Calculations on Cs2I3BrF2 in I4mm with DFT-r2SCAN yield a volume of the conventional unit cell (Z = 2) of 607.4 Å³ and a volume per atom of 37.96 Å³.

Calculations on PtS2F2 in C2/m with rev-vdW-DF2 yield a volume of the conventional unit cell (Z = 2) of 190.7 Å³.

Calculations on Sr3PtIn3Sn2 in P-62m with DFT-PBEsol yield a volume of the conventional unit cell (9 atoms) of 239.7 Å³ and a volume per atom of 26.63 Å³.

Calculations on Sr2BiTaO6 in Amm2 with MACE-MPA-0+D3(BJ) (machine-learned potential) (remark: doubtful: it relaxed to a cell whose proportions differ from the given one's by over 8%) yield a volume of the conventional unit cell of 444.3 Å³ and a number of formula units Z of 2.

Calculations on CsTiBr3 in P63/mmc with DFT-PBEsol yield a volume of the conventional unit cell of 299.3 Å³ and a number of atoms in the cell of 10.

Calculations on In2AlGa3As4Sb2 in Cm with PBE0+SOC yield a volume of the conventional unit cell of 642.0 Å³, a number of formula units Z of 2 and a volume per atom of 26.75 Å³.

With SevenNet-0 (machine-learned potential), we obtain for InMgBi in P4/nmm a volume of the conventional unit cell (6 atoms) of 178.5 Å³.

Calculations on Mg4TeSe3 in P-43m with DFT-PBE yield a volume of the conventional unit cell of 229.0 Å³, a number of formula units Z of 1 and a volume per atom of 28.63 Å³.